Computed values

* Pd$_{6}$Cu$_{3}$AgSb$_{2}$ [Cm]: DFT (PBEsol) average distance from Ag to its 12 nearest neighbors 2.782 Å, average distance from Cu to its 12 nearest neighbors 2.747 Å